DFT results

* bct indium: DFT-r2SCAN conventional cell volume 52.52 Å³, number of atoms in the cell 2, volume per atom 26.26 Å³
* FeSb2 in Pnnm: DFT-r2SCAN conventional cell volume (Z = 2) 126.8 Å³
* cubic scandium nitride: r2SCAN+rVV10 conventional cell volume (8 atoms) 91.10 Å³
* Ti3B2 in Cmmm: DFT-r2SCAN conventional cell volume (10 atoms) 125.7 Å³
* La$_2$HgO$_2$S$_2$ in P4$_2$/nmc: DFT-HSE06 conventional cell volume 289.9 Å³, number of formula units Z 2
* RuPdSn$_8$ in I-4c2: rev-vdW-DF2 conventional cell volume 948.8 Å³, number of atoms in the cell 40
* TiPdGe in F-43m: DFT (LDA) conventional cell volume (Z = 4) 198.4 Å³
* ZnCdO$_2$ in Cm: WC conventional cell volume 327.3 Å³, number of formula units Z 6
* ordered SrS$_{0.25}$Se$_{0.75}$ in P4/mmm: DFT-PBEsol conventional cell volume 232.8 Å³, number of atoms in the cell 8, volume per atom 29.09 Å³
* MnCoGe in I4mm: DFT-r2SCAN (remark: doubtful: it relaxed to a cell whose proportions differ from the given one's by over 8%) conventional cell volume 79.10 Å³, number of formula units Z 2
* Ca$_2$LaSc in P4mm: DFT-r2SCAN conventional cell volume (4 atoms) 147.2 Å³, volume per atom 36.79 Å³
* HfV$_3$O$_8$ in P-4m2: DFT-PBE conventional cell volume 141.9 Å³, number of formula units Z 1, volume per atom 11.83 Å³
* ZrNb3 in Fm-3m: DFT-PBE conventional cell volume 305.9 Å³, number of atoms in the cell 16, volume per atom 19.12 Å³
* Th2NiSnN2As2 in P-4m2: DFT-PBEsol conventional cell volume (8 atoms) 146.7 Å³, volume per atom 18.34 Å³
* NaCoOTe in R3m: DFT-PBEsol conventional cell volume (hexagonal axes, Z = 3) 187.5 Å³
* Ta$_5$Se$_2$ in I4/mmm: rev-vdW-DF2 conventional cell volume (14 atoms) 263.1 Å³, volume per atom 18.79 Å³